{"compound": "HfMn2", "space_group": "P6_3/mmc", "system": "(10-10) slab", "method": "r2SCAN meta-GGA", "remark": "on the Mn side of (10−10), N next to Hf, H to Mn", "r2SCAN NH3* dissociation barrier [eV]": 0.94, "transition-state (TS) energy for NH3 splitting at the r2SCAN level [eV]": -0.247}